First-principles data

| crystal | space group | system | functional | d_max from Be to its first coordination shell [Å] | out-of-plane strain ε⊥ for the (001) orientation [%] |
|---|---|---|---|---|---|
| BeHg3S2Se2 | Fmm2 | -2% equibiaxial strain in (001) | hybrid DFT (HSE06) | 2.260 | 2.540 |